formula  symmetry  method  result
ReCrGaO6  #102  r2SCAN+rVV10  unit cell volume 182.7 Å³; number of atoms in the cell 18
NiMoTiHf  #99  DFT (PBEsol)  conventional cell volume 61.80 Å³; number of atoms in the cell 4
MnW2C2  #127  DFT (PBE)  cell volume (Z = 2) 103.7 Å³; volume per atom 10.37 Å³
CuVSi  #62  r2SCAN meta-GGA  cell volume (12 atoms) 155.5 Å³
Al16Cu8BiAg7S32  #35  r2SCAN meta-GGA  volume of the conventional unit cell 2552 Å³; number of formula units Z 2
Cu3K2RbAsP  #160  OFR2  unit cell volume (hexagonal axes, 24 atoms) 566.9 Å³; volume per atom 23.62 Å³
GeSi3O8  #12  DFT (PBEsol)  unit-cell volume 199.7 Å³; number of atoms in the cell 24; volume per atom 8.321 Å³
SbSCl7  Fmm2  r2SCAN+D4  volume of the unit cell (Z = 8) 2192 Å³; volume per atom 30.44 Å³
vacancy-ordered double perovskite Rb2HfBr6  Fm-3m  r2SCAN+rVV10  volume of the unit cell (Z = 4) 1181 Å³; volume per atom 32.80 Å³
Bi2Pb5Hg  #139  r2SCAN+rVV10  volume of the conventional unit cell 481.3 Å³; number of formula units Z 2
ZnSc2GeN4  #82  AM05  cell volume 205.8 Å³; number of atoms in the cell 16
NbTi5CN5  #156  HSE06 hybrid DFT  unit cell volume 115.4 Å³; number of formula units Z 1; volume per atom 9.616 Å³
SnAlV4C2  #187  r2SCAN+SOC  unit-cell volume 100.6 Å³; number of formula units Z 1; volume per atom 12.58 Å³
ZnSr2AsSb  #11  DFT-LDA  unit cell volume (10 atoms) 289.7 Å³
alpha-CTa2  P-3m1  DFT (PBEsol)  unit-cell volume (Z = 1) 40.92 Å³
AgRh7  #225  BLYP  volume of the conventional unit cell (Z = 4) 490.5 Å³
TiZrSr2O6  #99  MACE-MPA-0 (machine-learned potential)  unit-cell volume 136.9 Å³; number of formula units Z 1
Ir4ScYB4  #22  r2SCAN meta-GGA  volume of the unit cell (Z = 4) 568.4 Å³
MgCdSn2P4  I-4  r2SCAN meta-GGA  conventional cell volume 403.4 Å³; number of formula units Z 2
PbPtMg2  #194  DFT (PBEsol)  cell volume V (Z = 2) 162.9 Å³
AuTa2Si  #123  DFT (PBEsol)  cell volume (Z = 1) 63.67 Å³; volume per atom 15.92 Å³
SnTiBa2O6  #25  PET-OMAD-S (machine-learned potential)  volume of the unit cell (10 atoms) 134.2 Å³; volume per atom 13.42 Å³
Cs2Se  Fm-3m  r2SCAN meta-GGA  unit cell volume 601.9 Å³; number of atoms in the cell 12
Ni2O7Cl  #147  r2SCAN meta-GGA  cell volume V (20 atoms) 274.4 Å³
Li2AgPd  Fm-3m  PET-OMat-S (machine-learned potential)  unit cell volume (Z = 4) 231.1 Å³
Ga2STe2  #44  OFR2  cell volume 280.9 Å³; number of atoms in the cell 10
Zn6SSeTe4  #8  Stillinger-Weber (force field)  volume of the conventional unit cell 698.1 Å³; number of formula units Z 2; volume per atom 29.09 Å³
Rb2SSe2  Cmc21  DFT (PBEsol)  volume of the conventional unit cell (20 atoms) 637.2 Å³
PbInSeI  R3m  r2SCAN+rVV10  cell volume V (hexagonal axes, Z = 3) 409.0 Å³
YMo5  P4/mmm  r2SCAN meta-GGA  unit cell volume 1402 Å³; number of atoms in the cell 78; volume per atom 17.97 Å³
CdSnPbSe3  #107  DFT (PBEsol)  cell volume (Z = 2) 311.0 Å³
Hg3Tl2Te4  #15  r2SCAN+rVV10  unit-cell volume 1159 Å³; number of formula units Z 4